Computed values

Ga3Al3Bi2N4 (space group Cm, No. 8) was studied in PET-OMat-S (machine-learned potential), where its unit-cell volume (24 atoms) equals 388.7 Å³ and its volume per atom equals 16.19 Å³. Mo3Cr (space group Pm-3n, No. 223) was studied in PBEsol, where its unit-cell volume equals 116.2 Å³ and its number of formula units Z equals 2. Within HSEsol, Pb12Ti11TcO35F (space group Fmm2, No. 42) is found to have a unit-cell volume (240 atoms) of 3110 Å³ and a volume per atom of 12.96 Å³. Within r2SCAN, TiNbGe2Si2 (space group F222, No. 22) is found to have a unit-cell volume of 363.0 Å³ and a number of formula units Z of 4. bcc Fe (space group Im-3m) was studied in PBE, where its unit-cell volume equals 22.91 Å³ and its number of atoms in the cell equals 2. Within r2SCAN, BiN (space group P63/mmc) is found to have a unit-cell volume of 68.68 Å³ and a number of atoms in the cell of 4. defect chalcopyrite cadmium gallium telluride was studied in CHGNet 0.3.0 (machine-learned potential), where its unit-cell volume equals 477.8 Å³, its number of atoms in the cell equals 14 and its volume per atom equals 34.13 Å³. Within r2SCAN+rVV10, Sn3CdO4 (space group Amm2, No. 38) is found to have a unit-cell volume of 268.0 Å³, a number of atoms in the cell of 16 and a volume per atom of 16.75 Å³. NaGaS2 (space group I4/mcm, No. 140) was studied in r2SCAN, where its unit-cell volume (Z = 4) equals 349.9 Å³. Ti3Zn5 (space group P4/mmm, No. 123) was studied in PBEsol, where its unit-cell volume (8 atoms) equals 116.3 Å³ and its volume per atom equals 14.54 Å³. Within r2SCAN, Ru3Ni3Ge2Si (space group P-62m, No. 189) is found to have a unit-cell volume of 111.8 Å³ and a number of atoms in the cell of 9. Within r2SCAN, calcium carbide-III is found to have a unit-cell volume (12 atoms) of 193.8 Å³. Within BEEF-vdW, AuAgCl6 (space group R-3, No. 148) is found to have a unit-cell volume (hexagonal axes) of 626.6 Å³ and a number of atoms in the cell of 24. Within r2SCAN, fcc lanthanum is found to have a unit-cell volume of 147.7 Å³, a number of atoms in the cell of 4 and a volume per atom of 36.92 Å³. Within SevenNet-0 (machine-learned potential), BaIn4GeSi2 (space group P4/mmm, No. 123) is found to have a unit-cell volume (8 atoms) of 214.2 Å³. WPt (space group P4/mmm, No. 123) was studied in PBE, where its unit-cell volume (Z = 1) equals 31.18 Å³. Within HSE12+SOC, Ca2Y6Ga3Si (space group I4mm, No. 107) is found to have a unit-cell volume (Z = 2) of 663.9 Å³ and a volume per atom of 27.66 Å³. Within r2SCAN+SOC, Cu2IrZn (space group P4/mmm, No. 123) is found to have a unit-cell volume (4 atoms) of 50.44 Å³. Within r2SCAN, Ti4MoWCr6 (space group I4/mmm, No. 139) (remark: doubtful: a missing or small moment may come from starting with too little spin, or none) is found to have a unit-cell volume of 328.0 Å³ and a number of formula units Z of 2. Ag4ICl3 (space group Pm-3m, No. 221) was studied in vdW-DF3-opt2, where its unit-cell volume equals 183.5 Å³ and its number of atoms in the cell equals 8. WAg8 (space group I4/mmm, No. 139) was studied in SevenNet-l3i5 (machine-learned potential), where its unit-cell volume (18 atoms) equals 324.0 Å³ and its volume per atom equals 18.00 Å³. Within r2SCAN+rVV10, Ta5Te2 (space group I4/mmm, No. 139) is found to have a unit-cell volume of 296.5 Å³ and a number of formula units Z of 2. zircon-type yttrium arsenate was studied in r2SCAN+D4, where its unit-cell volume equals 312.2 Å³ and its number of formula units Z equals 4. Sc2IrCoGa4 (space group Amm2, No. 38) was studied in SevenNet-0 (machine-learned potential), where its unit-cell volume equals 261.5 Å³ and its number of atoms in the cell equals 16. Within r2SCAN+rVV10, K2PdH3 (space group Cmcm, No. 63) is found to have a unit-cell volume (Z = 4) of 414.5 Å³. Within MACE-MPA-0 (machine-learned potential), Cu8GaSiGe (space group Imm2, No. 44) is found to have a unit-cell volume (22 atoms) of 288.5 Å³. TiTaGe2 (space group Amm2) was studied in PET-OMat-S (machine-learned potential) (remark: doubtful), where its unit-cell volume equals 133.9 Å³, its number of formula units Z equals 2 and its volume per atom equals 16.74 Å³. HoMo2Ru4Ge2 (space group P4/mmm, No. 123) was studied in PBE, where its unit-cell volume equals 147.7 Å³, its number of atoms in the cell equals 9 and its volume per atom equals 16.41 Å³. AuAsTe (space group C2/m, No. 12) was studied in r2SCAN+rVV10, where its unit-cell volume equals 288.1 Å³ and its number of formula units Z equals 4. BaI2 (space group P-3m1) was studied in LDA, where its unit-cell volume equals 142.0 Å³, its number of formula units Z equals 1 and its volume per atom equals 47.34 Å³. Within PBEsol, W2Ti2Si3Ge (space group Pmm2, No. 25) is found to have a unit-cell volume of 117.1 Å³ and a number of atoms in the cell of 8. GeN3Br (space group P2_1/m, No. 11) was studied in r2SCAN, where its unit-cell volume equals 189.1 Å³ and its number of atoms in the cell equals 10.